DFT results

compound	method	remark	pressure [GPa]
a-C75B20Si5 (density 2.945 g/cm³)	r2SCAN+rVV10	a learned potential made the glass	8.5